Q: What does DFT-r2SCAN give for LaMg4Pt2 [P42/mnm]?
A: The La 5d contribution to N(E$_{F}$) in states per eV per La atom is 1.23, the La 4f contribution to N(E$_{F}$) in states per eV per La atom is 0.093 and the Pt 5d contribution to N(E$_{F}$) in states per eV per Pt atom is 0.15.

Task: estimate the DFT-r2SCAN result for YSc3O [P21/c].
Answer: Y 4d contribution to N(E$_{F}$) in states per eV per Y atom 0.64, Sc 3d contribution to N(E$_{F}$) in states per eV per Sc atom 0.72 and O 2p contribution to N(E$_{F}$) in states per eV per O atom 0.044

Q: What does r2SCAN+rVV10 give for Tl3Ce2CrSe6 [C2/m]?
A: The Tl 6s contribution to N(E$_{F}$) in states per eV per Tl atom is 0.004, the Tl 6p contribution to N(E$_{F}$) in states per eV per Tl atom is 0.042, the Ce 5d contribution to N(E$_{F}$) in states per eV per Ce atom is 0.027, the Ce 4f contribution to N(E$_{F}$) in states per eV per Ce atom is 2.59, the Cr 3d contribution to N(E$_{F}$) in states per eV per Cr atom is 0.30 and the Se 4p contribution to N(E$_{F}$) in states per eV per Se atom is 0.024.

Task: estimate the DFT-r2SCAN result for CaMg$_{4}$Au$_{5}$ [P4/mmm].
Answer: Ca 3d contribution to N(E$_{F}$) in states per eV per Ca atom 0.47 and Au 5d contribution to N(E$_{F}$) in states per eV per Au atom 0.050